Q: What does PET-MAD-S 1.6 (machine-learned potential) give for Ga₂NSb [P3m1, trigonal]?
A: The unit cell volume is 293.3 Å³, the number of formula units Z is 4 and the volume per atom is 18.33 Å³.

Q: What does PET-OMat-S (machine-learned potential) give for LuInGa₂N₄ [P3m1, trigonal]?
A: The unit cell volume is 113.1 Å³ and the number of formula units Z is 1.

Q: What does r2SCAN+rVV10 give for NiAs₂S₄ [R3̄m, rhombohedral]?
A: The unit cell volume (hexagonal axes) is 386.4 Å³, the number of formula units Z is 3 and the volume per atom is 18.40 Å³.

Task: estimate the r²SCAN result for Zr₃VTa₆Si₈ [P1, triclinic] (remark: doubtful).
Answer: unit cell volume 292.6 Å³, number of formula units Z 1 and volume per atom 16.26 Å³

Task: estimate the PBEsol result for CuAl₃ [I4/mmm, tetragonal].
Answer: unit cell volume 118.4 Å³ and number of formula units Z 2

Q: What does RPBE give for Be₄B [P4/nmm, tetragonal]?
A: The unit cell volume is 80.30 Å³ and the number of atoms in the cell is 10.

Task: estimate the r²SCAN result for Al₇P₂N₃Sb₂ [R3m, rhombohedral].
Answer: unit cell volume (hexagonal axes) 718.9 Å³ and number of atoms in the cell 42

Task: estimate the r²SCAN result for La2IrPd3Al4 [P-4m2].
Answer: unit cell volume (10 atoms) 194.4 Å³

Q: What does r2SCAN+U+rVV10 give for Ti₂SeBr₄ [C2/m, monoclinic]?
A: The unit cell volume (14 atoms) is 377.7 Å³ and the volume per atom is 26.98 Å³.

Q: What does WC give for MoNi₂P₂ [P3̄m1, trigonal]?
A: The unit cell volume is 64.42 Å³, the number of formula units Z is 1 and the volume per atom is 12.88 Å³.

Task: estimate the r2SCAN+rVV10 result for GaZr₄Se₈ [R3̄m, rhombohedral].
Answer: unit cell volume (hexagonal axes) 1000 Å³, number of formula units Z 3 and volume per atom 25.64 Å³

Q: What does PET-OMat-S (machine-learned potential) give for L21 Co₂MnGa?
A: The unit cell volume is 184.3 Å³ and the number of atoms in the cell is 16.